Calculations on K2Cu3US5 (Cmcm) (at 300 K) with DFT (r2SCAN) (remark: metallic, and in good metals electrons carry most of the heat; the lattice part leaves out scattering by electrons, so may be too high) yield a lattice thermal conductivity of 1.4 W/mK, an isotopically pure lattice thermal conductivity of 1.5 W/mK, a lattice contribution to the thermal conductivity with 100 nm grains of 1.2 W/mK, a lattice thermal diffusivity of 0.82 mm²/s, a constant-volume volumetric heat capacity ρc_v of 1.77 MJ/(m³ K) and a heat-capacity-weighted anharmonic linewidth (% of frequency) of 3.5. Calculations on monoclinic BGa7N8 (Cm, No. 8) (at 300 kelvin) with DFT (r2SCAN) yield an a-axis phonon thermal conductivity κ_ph of 47 W/mK, a phonon thermal conductivity along b of 49 W/mK and a κ_L,c of 47 W/mK.